Task: estimate the r2SCAN meta-GGA result for Sc$_{2}$HfO (P6$_{3}$/mmc, hexagonal).
Answer: unit cell volume 137.4 Å³ and number of formula units Z 2

Task: estimate the DFT (PBEsol) result for YB$_{2}$C (Pmma, orthorhombic).
Answer: cell volume 87.26 Å³ and number of atoms in the cell 8

Task: estimate the r2SCAN meta-GGA result for LaAlO$_{3}$ (Imma, orthorhombic).
Answer: cell volume V (20 atoms) 218.1 Å³

Task: estimate the r2SCAN+rVV10 result for CdSiP$_{2}$ chalcopyrite.
Answer: cell volume 336.8 Å³ and number of atoms in the cell 16

Task: estimate the HSEsol result for CsAgBrCl$_{2}$ (I4/mmm, tetragonal).
Answer: cell volume V (20 atoms) 589.4 Å³

Task: estimate the GAM result for TaCu3Al2 (P63/mmc).
Answer: unit cell volume (Z = 2) 168.7 Å³

Q: What does r2SCAN meta-GGA give for MgNi$_{2}$GaGe (P3m1, trigonal)?
A: The conventional cell volume (Z = 1) is 71.40 Å³.

Q: What does r2SCAN+rVV10 give for Cs$_{2}$SbBr$_{6}$ (Fm$\bar{3}$m, cubic)?
A: The conventional cell volume (36 atoms) is 1252 Å³ and the volume per atom is 34.79 Å³.